DFT results

G₀W₀@r2SCAN, with spin-orbit coupling where it matters, averaged at 300 K, over all directions gives the gold scandium sulfide AuScS2 (space group R-3m) a direction-averaged hole mass from G0W0 of 0.61 mₑ.